At the r²SCAN level, AlPd5Te (P4/mmm) shows an abs. cross section per particle volume (small sphere in water, 400–700 nm) of 17 μm²/μm³ and an abs. cross section per particle volume (small sphere in water, 700–1350 nm) of 3.2 μm²/μm³.
According to r²SCAN, AlTm (Pbcm) has an abs. cross section per particle volume (small sphere in water, 400–700 nm) of 17 μm²/μm³ and an abs. cross section per particle volume (small sphere in water, 700–1350 nm) of 4.6 μm²/μm³.
At the r²SCAN level, GaRuSc (P-62m) shows an abs. cross section per particle volume (small sphere in water, 400–700 nm) of 14 μm²/μm³ and an abs. cross section per particle volume (small sphere in water, 700–1350 nm) of 5.1 μm²/μm³.
According to r²SCAN, Sc8CN3 (R-3m) has an abs. cross section per particle volume (small sphere in water, 400–700 nm) of 24 μm²/μm³ and an abs. cross section per particle volume (small sphere in water, 700–1350 nm) of 8.2 μm²/μm³.